Simulation summary

Calculations on BaRh2GaGe (space group I4mm) with r2SCAN yield an ε1 at 633 nm of 1.3 and an imaginary part of the dielectric function at 633 nm of 16.

With r2SCAN, we obtain for rhombohedral Na2Pd3Si (space group R-3m) an ε1 at 633 nm of 0.63 and an imaginary part of the dielectric function at 633 nm of 15.

Calculations on orthorhombic CaCu3Zn2 (space group Cmcm) with r2SCAN yield an ε1 at 633 nm of -16 and an imaginary part of the dielectric function at 633 nm of 14.

Calculations on tetragonal Y2MgIn (space group P4/mmm) with r2SCAN yield an ε1 at 633 nm of -1.8 and an imaginary part of the dielectric function at 633 nm of 19.

With r2SCAN+U, we obtain for Ba2Tb2Co4O11 (space group P2) an ε1 at 633 nm of 4.3 and an imaginary part of the dielectric function at 633 nm of 4.6.

Calculations on ZnSnBiSb (space group R3m) with r2SCAN+rVV10 yield an ε1 at 633 nm of 11 and an imaginary part of the dielectric function at 633 nm of 10.

With r2SCAN, we obtain for tetragonal Zr2Rh4Ir2B (space group I4/mmm) an ε1 at 633 nm of 13 and an imaginary part of the dielectric function at 633 nm of 23.

With r2SCAN, we obtain for tetragonal Li2In5 (space group P4/mbm) an ε1 at 633 nm of -32 and an imaginary part of the dielectric function at 633 nm of 15.

Calculations on monoclinic Ti2Pd4Cu3 (space group C2/m) with r2SCAN yield an ε1 at 633 nm of 4.0 and an imaginary part of the dielectric function at 633 nm of 26.

Calculations on tetragonal Sc2GaAl2 (space group P4/mbm) with r2SCAN yield an ε1 at 633 nm of -0.80 and an imaginary part of the dielectric function at 633 nm of 24.

Calculations on tetragonal YCuAgSi2 (space group I-4m2) with r2SCAN yield an ε1 at 633 nm of 0.01 and an imaginary part of the dielectric function at 633 nm of 17.

Calculations on orthorhombic MoPd4Cu (space group Pmmm) with r2SCAN yield an ε1 at 633 nm of -7.8 and an imaginary part of the dielectric function at 633 nm of 37.